Calculated properties

| formula | symmetry | functional | result |
|---|---|---|---|
| orthorhombic MgNiSn | Pnma | r2SCAN meta-GGA | quadrupole coupling size (Ni) 9.79 MHz; highest NQR line (Ni) 5.21 MHz; field gradient Vzz (Sn) 16.4 ×10²¹ V/m²; field gradient's asymmetry (Sn) 0.66 |
| orthorhombic C12H13ClN2O | Pmn21 | r²SCAN+rVV10 | quadrupole coupling size (Cl) 6.67 MHz; highest NQR line (Cl) 3.35 MHz |